HfZrO4 (hafnium zirconium oxide) (I41/a, tetragonal)
functional: PBEsol
unit cell volume (24 atoms): 263.8 Å³
volume per atom: 10.99 Å³

PH4Br (P4/nmm, tetragonal)
functional: HSE06+D3
cell volume (Z = 2): 156.9 Å³

Ga5Al3Sb8 (gallium aluminum antimonide) (P3m1, trigonal)
functional: PBEsol
volume of the conventional unit cell: 459.9 Å³
number of atoms in the cell: 16
volume per atom: 28.75 Å³

Sn2TiPbO6 (tin titanium lead oxide) (P4mm, tetragonal)
functional: r2SCAN
unit-cell volume (Z = 1): 136.4 Å³